Simulation summary

Within r2SCAN+rVV10, Ba₂ZrSnO₆ in P4/mmm is found to have a m_e* of 0.40 m0.

Within r2SCAN+rVV10, HgGe₂I₄ in R3̄m is found to have a m_e* of 0.33 m0.

Ca₂PF in Pmmn was studied in DFT-r2SCAN, where its m_e* equals 0.39 m0.

AlMoO4 in Cmmm was studied in r2SCAN+U, where its m_e* equals 3.70 m0.

CuTiF₆ in P1̄ was studied in DFT-r2SCAN, where its m_e* equals 18.00 m0.

Al2STe2 in Imm2 was studied in DFT-HSE06, where its m_e* equals 0.35 m0.

Within DFT-r2SCAN, SiO₂ in Ia3̄d is found to have a m_e* of 0.55 m0. Measurements on SiO2 (amorphous) find an electron mass of 0.5 m_e (film, tunnelling effective mass, thermally grown thin oxide, Fowler-Nordheim tunnelling).

Within DFT-r2SCAN, LiGeBO₄ in I4̄ is found to have a m_e* of 0.60 m0.